Computed values

| Crystal | Symmetry | Method | Remark | Result |
|---|---|---|---|---|
| Hf₂NbO₈Y | I4̄m2 | MACE-MPA-0+D3(BJ) (machine-learned potential) | - | volume of the unit cell (24 atoms) 331.2 Å³ |
| CuGa₂PdTi₂ | P6̄m2 | vdW-DF3-opt1 | - | volume of the unit cell (6 atoms) 87.04 Å³ |
| Cs₂KMg₂Te₄Tl | Cm | r²SCAN | - | volume of the unit cell 840.5 Å³; number of formula units Z 2 |
| I₆PbSnTl₂ | P4/mmm | PET-MAD-S 1.6 (machine-learned potential) | - | volume of the unit cell (10 atoms) 479.3 Å³; volume per atom 47.93 Å³ |
| GeSnZr | Cmcm | r²SCAN | - | volume of the unit cell 3551 Å³; number of formula units Z 52 |
| CaCl₄Pb | C2/m | LDA | - | volume of the unit cell 321.9 Å³; number of atoms in the cell 12; volume per atom 26.83 Å³ |
| MoSi₂Ta₂ | P4/mbm | r²SCAN | - | volume of the unit cell 151.8 Å³; number of formula units Z 2; volume per atom 15.18 Å³ |
| PbSi2C3 | Imm2 | PET-OMat-S (machine-learned potential) | - | volume of the unit cell 152.5 Å³; number of atoms in the cell 12; volume per atom 12.71 Å³ |
| CoSiO3 | R-3 | r²SCAN+U | - | volume of the unit cell (hexagonal axes) 269.7 Å³; number of formula units Z 6 |
| AsF₈MgO₂V | Cm | PET-OMat-S+D3(BJ) (machine-learned potential) | - | volume of the unit cell 377.1 Å³; number of atoms in the cell 26 |
| chalcopyrite silver thiogallate | - | vdW-DF2 | - | volume of the unit cell 385.8 Å³; number of formula units Z 4 |
| Mn₆O | P3̄1m | PET-OMat-S (machine-learned potential) | doubtful: it relaxed to a cell whose proportions differ from the given one's by over 8% | volume of the unit cell 119.1 Å³; number of atoms in the cell 7 |
| Ag₂Co₂CuRu | C2/m | PBEsol | - | volume of the unit cell 323.2 Å³; number of atoms in the cell 24; volume per atom 13.46 Å³ |
| Co₆NbTa₆ | R3̄m | r²SCAN | - | volume of the unit cell (hexagonal axes) 552.6 Å³; number of atoms in the cell 39; volume per atom 14.17 Å³ |
| CsHgLiS₂ | I4̄m2 | HSE06 | - | volume of the unit cell 262.0 Å³; number of formula units Z 2 |
| AuBr₅C₃ClN | P2₁/m | r²SCAN+D3(BJ) | doubtful: the cell's symmetry or starting geometry may have kept it from a lower structure | volume of the unit cell (Z = 2) 547.5 Å³; volume per atom 24.89 Å³ |
| cadmium thioaluminate (CdAl₂S₄) | Pnma | r²SCAN | - | volume of the unit cell (28 atoms) 567.0 Å³ |
| RbW | Pm3̄m | PBE | - | volume of the unit cell (2 atoms) 53.21 Å³ |
| Br₆CaTiTl | C2/c | r²SCAN+U+rVV10 | - | volume of the unit cell 1207 Å³; number of atoms in the cell 36 |
| PbTi₅ | Cmmm | r²SCAN | - | volume of the unit cell 219.1 Å³; number of atoms in the cell 12 |
| manganese mononitride (MnN) | Cm | r²SCAN | - | volume of the unit cell (116 atoms) 1088 Å³ |
| As₃Pd₄Sr₂ | I4̄m2 | PET-OMat-S (machine-learned potential) | - | volume of the unit cell 382.9 Å³; number of formula units Z 2 |
| CaFe₂P₂ | I4/mmm | PBEsol | - | volume of the unit cell 138.4 Å³; number of formula units Z 2 |
| Mg4Hf4Cu3AgCd4 | P-43m | PET-MAD-S 1.6 (machine-learned potential) | - | volume of the unit cell (Z = 1) 292.2 Å³ |
| BiLiO₆Ti₂ | Pmm2 | r²SCAN | - | volume of the unit cell (Z = 1) 129.9 Å³ |
| titanium(IV) sulfide (TiS₂) | P4₂/mnm | CHGNet 0.3.0 (machine-learned potential) | - | volume of the unit cell (6 atoms) 116.7 Å³ |
| CuRe₃Ti₄ | P4/mmm | r²SCAN | - | volume of the unit cell (Z = 1) 119.0 Å³; volume per atom 14.88 Å³ |
| AgZnCdGaTe4 | Pm | HSE06 | - | volume of the unit cell 253.9 Å³; number of formula units Z 1; volume per atom 31.74 Å³ |
| LaMoO₈P₂ | P3̄m1 | r²SCAN+U | - | volume of the unit cell (Z = 1) 162.0 Å³; volume per atom 13.50 Å³ |
| Co₆Cr₃Ga₂In | Immm | PBEsol | - | volume of the unit cell 281.7 Å³; number of atoms in the cell 24 |
| C₆MgTa₂Ti₃ | C2/m | r²SCAN | - | volume of the unit cell (24 atoms) 256.1 Å³; volume per atom 10.67 Å³ |
| Tl2MoO4 | C2 | r²SCAN | - | volume of the unit cell (28 atoms) 546.3 Å³ |